According to r2SCAN, HfCu2P2 (P-3m1) has an EPC constant λ of 0.13, a proportion of the total e-ph coupling strength λ carried by the three lowest-lying branches of 20 %, a Tc of 0.00 K, a superconducting critical temperature Tc (anisotropic calculation) of 0.00 K, a phonon-enhanced Sommerfeld coefficient of 1.3 mJ/(K² mol of formula units) and a spin-summed Fermi-level DOS of 0.10 per eV per atom.
According to r2SCAN, V5SiB2 T2 phase has an EPC constant λ of 0.21, a proportion of the total e-ph coupling strength λ carried by the three lowest-lying branches of 7 %, a Tc of 0.00 K, a superconducting critical temperature Tc (anisotropic calculation) of 0.00 K, a phonon-enhanced Sommerfeld coefficient of 9.4 mJ/(K² mol of formula units) and a spin-summed Fermi-level DOS of 0.41 per eV per atom.
At the r2SCAN level, CaZn2 (Imma) shows an EPC constant λ of 0.38, a proportion of the total e-ph coupling strength λ carried by the three lowest-lying branches of 35 %, a Tc of 0.13 K, a superconducting critical temperature Tc (anisotropic calculation) of 0.15 K, a Tc (McMillan) of 0.16 K and a superconducting transition temperature from the Allen–Dynes formula of 0.16 K.
According to r2SCAN, Ti8CN7 (Fm-3m) has an EPC constant λ of 0.63, a proportion of the total e-ph coupling strength λ carried by the three lowest-lying branches of 13 %, a Tc of 7.4 K, a superconducting critical temperature Tc (anisotropic calculation) of 7.8 K, a Tc (McMillan) of 8.2 K and a superconducting transition temperature from the Allen–Dynes formula of 8.4 K.